DFT-HSE06 gives CdAlSiN3 [P21, no. 4] an average distance between Si and its 4 nearest neighbours of 1.753 Å.